First-principles data

Compound; Space group; Theory; Volume of the conventional unit cell (Z = 2) [Å³]
orthorhombic Li3MgMn2N3; Imm2, no. 44; r2SCAN+rVV10; 184.5